Simulation summary

C14H11N3O2 (P-1) | r²SCAN+rVV10 shifted to the HSE06 gap | 589 nm refractive index for polarization 14° off the c-axis: 1.66 | refractive index at 589 nm for light polarized at 28° to b: 1.92 | index of refraction at 589 nm along a principal axis tilted 50° from a: 2.03
rubidium chromium fluoride (Rb3CrF7) (P4/mbm) | r²SCAN+U shifted to the HSE06 gap | ordinary index no at 589 nm (E ⊥ c): 1.53 | refractive index for 589 nm light polarised parallel to the c-axis: 1.56
H-type La2Si2O7 (P-1) | r²SCAN shifted to the HSE06 gap | 589 nm refractive index for polarization 39° off the c-axis: 1.79 | refractive index at 589 nm for light polarized at 26° to b: 1.80 | index of refraction at 589 nm along a principal axis tilted 32° from a: 1.82
I1 O1 Y1 (P4/nmm) | r²SCAN shifted to the HSE06 gap with spin–orbit coupling | ordinary index no at 589 nm (E ⊥ c): 2.23 | refractive index for 589 nm light polarised parallel to the c-axis: 2.09
Cs3Na2NpS6 (C2/m) | r²SCAN+rVV10 shifted to the HSE06 gap | index of refraction at 589 nm along a principal axis tilted 23° from a: 2.73 | refractive index for 589 nm light polarised parallel to the b-axis: 2.77 | 589 nm refractive index for polarization 39° off the c-axis: 2.83
potassium cerium sulfide (K4Ce3S8) (R-3m) | r²SCAN+rVV10 shifted to the HSE06 gap | ordinary index no at 589 nm (E ⊥ c): 2.66 | refractive index for 589 nm light polarised parallel to the c-axis: 2.23
ordered Rb0.25Na0.5Li0.25H (Cmcm) | r²SCAN shifted to the HSE06 gap | refractive index along the a axis at 589 nm: 1.70 | refractive index for 589 nm light polarised parallel to the b-axis: 1.71 | refractive index for 589 nm light polarised parallel to the c-axis: 1.69
V4Rh5Sb5 (I-4) | r²SCAN shifted to the HSE06 gap | ordinary index no at 589 nm (E ⊥ c): 5.54 | refractive index for 589 nm light polarised parallel to the c-axis: 5.89
CsCrO3(OH) (P21/c) | r²SCAN shifted to the HSE06 gap | 589 nm refractive index for polarization 28° off the c-axis: 1.79 | index of refraction at 589 nm along a principal axis tilted 48° from a: 1.89 | refractive index for 589 nm light polarised parallel to the b-axis: 1.90
strontium lanthanum ruthenium oxide (Sr2LaRuO6) (C2/m) | r²SCAN shifted to the HSE06 gap | 589 nm refractive index for polarization 37° off the c-axis: 2.29 | refractive index at 589 nm for light polarized at 37° to b: 2.32 | 589 nm refractive index for polarization 60° off the c-axis: 2.33
Co1 O5 P1 Zn1 (P-1) | r²SCAN+U shifted to the HSE06 gap | refractive index at 589 nm for light polarized at 47° to b: 1.87 | index of refraction at 589 nm along a principal axis tilted 34° from a: 1.94 | refractive index for 589 nm light polarised parallel to the c-axis: 2.42
C26H30Co2N16O6 (P-1) | r²SCAN+rVV10 shifted to the HSE06 gap | 589 nm refractive index for polarization 47° off the c-axis: 1.84 | index of refraction at 589 nm along a principal axis tilted 20° from a: 1.89 | refractive index at 589 nm for light polarized at 16° to b: 2.41
C12H9ClMnN8 (P-1) | r²SCAN+rVV10 shifted to the HSE06 gap | index of refraction at 589 nm along a principal axis tilted 42° from a: 1.69 | refractive index at 589 nm for light polarized at 46° to b: 2.09 | refractive index at 589 nm for light polarized at 49° to b: 2.28
cesium manganese arsenide (CsMnAs) (P4/nmm) | r²SCAN+rVV10 shifted to the HSE06 gap | ordinary index no at 589 nm (E ⊥ c): 3.39 | refractive index for 589 nm light polarised parallel to the c-axis: 3.03
Rb2CdPb (Cmcm) | r²SCAN shifted to the HSE06 gap | refractive index along the a axis at 589 nm: 2.05 | refractive index for 589 nm light polarised parallel to the b-axis: 3.80 | refractive index for 589 nm light polarised parallel to the c-axis: 4.01
rubidium thallium cerium chloride (RbTlCeCl6) (P-31c) | r²SCAN+rVV10 shifted to the HSE06 gap | ordinary index no at 589 nm (E ⊥ c): 1.96 | refractive index for 589 nm light polarised parallel to the c-axis: 1.90
Cs2 K1 Nb1 Po4 (I-42m) | r²SCAN shifted to the HSE06 gap with spin–orbit coupling | ordinary index no at 589 nm (E ⊥ c): 2.61 | refractive index for 589 nm light polarised parallel to the c-axis: 2.87
LiCa2Br5 (Cmcm) | r²SCAN+rVV10 shifted to the HSE06 gap | refractive index along the a axis at 589 nm: 1.74 | refractive index for 589 nm light polarised parallel to the b-axis: 1.75 | refractive index for 589 nm light polarised parallel to the c-axis: 1.76
Cu1 Ge1 S7 Sm3 (P6_3) | r²SCAN shifted to the HSE06 gap | ordinary index no at 589 nm (E ⊥ c): 2.80 | refractive index for 589 nm light polarised parallel to the c-axis: 2.70
C25H32F6NO2PRu (P1) | r²SCAN+rVV10 shifted to the HSE06 gap | 589 nm refractive index for polarization 54° off the c-axis: 1.72 | 589 nm refractive index for polarization 37° off the c-axis: 1.76 | index of refraction at 589 nm along a principal axis tilted 31° from a: 1.81
LaHS (P63/mmc) | r²SCAN shifted to the HSE06 gap | ordinary index no at 589 nm (E ⊥ c): 2.69 | refractive index for 589 nm light polarised parallel to the c-axis: 2.62
Cu1 O7 Ra1 Te2 (Ama2) | r²SCAN shifted to the HSE06 gap | refractive index along the a axis at 589 nm: 2.11 | refractive index for 589 nm light polarised parallel to the b-axis: 1.91 | refractive index for 589 nm light polarised parallel to the c-axis: 2.08
gallium tantalum oxide (GaTaO4) (Pbcn) | r²SCAN shifted to the HSE06 gap | refractive index along the a axis at 589 nm: 2.21 | refractive index for 589 nm light polarised parallel to the b-axis: 2.15 | refractive index for 589 nm light polarised parallel to the c-axis: 2.16
Ac3 At1 O4 (P4/mmm) | r²SCAN shifted to the HSE06 gap | ordinary index no at 589 nm (E ⊥ c): 2.17 | refractive index for 589 nm light polarised parallel to the c-axis: 2.08
calcium tantalum oxide (Ca2Ta2O7) (C2/m) | r²SCAN shifted to the HSE06 gap | index of refraction at 589 nm along a principal axis tilted 28° from a: 1.80 | 589 nm refractive index for polarization 17° off the c-axis: 1.81 | refractive index for 589 nm light polarised parallel to the b-axis: 1.84
orthorhombic La2Ti2O7 (Cmc2_1) | r²SCAN shifted to the HSE06 gap | refractive index along the a axis at 589 nm: 2.24 | refractive index for 589 nm light polarised parallel to the b-axis: 2.21 | refractive index for 589 nm light polarised parallel to the c-axis: 2.24
ordered Cs0.5K1.5Se (Pmc2_1) | r²SCAN+rVV10 shifted to the HSE06 gap | refractive index along the a axis at 589 nm: 2.01 | refractive index for 589 nm light polarised parallel to the b-axis: 2.02 | refractive index for 589 nm light polarised parallel to the c-axis: 2.02
potassium thallium manganese bromide (K3TlMn2Br8) (P-3m1) | r²SCAN+U+rVV10 shifted to the HSE06 gap | ordinary index no at 589 nm (E ⊥ c): 1.78 | refractive index for 589 nm light polarised parallel to the c-axis: 1.84
sodium indium sulfide (NaIn3S5) (Pbam) | r²SCAN shifted to the HSE06 gap | refractive index along the a axis at 589 nm: 2.78 | refractive index for 589 nm light polarised parallel to the b-axis: 2.79 | refractive index for 589 nm light polarised parallel to the c-axis: 2.75
CaZn2As2 (P-3m1) | r²SCAN shifted to the HSE06 gap | ordinary index no at 589 nm (E ⊥ c): 3.76 | refractive index for 589 nm light polarised parallel to the c-axis: 3.74
barium silver lead fluoride (BaAgPb2F8) (P-1) | r²SCAN shifted to the HSE06 gap | index of refraction at 589 nm along a principal axis tilted 36° from a: 1.71 | 589 nm refractive index for polarization 36° off the c-axis: 1.79 | refractive index at 589 nm for light polarized at 40° to b: 1.87
RbTlCoBr4 (P21/m) | r²SCAN+U+rVV10 shifted to the HSE06 gap | refractive index for 589 nm light polarised parallel to the b-axis: 1.91 | RI at 589 nm (almost normal to the bc plane): 1.91 | 589 nm refractive index for polarization 9° off the c-axis: 1.95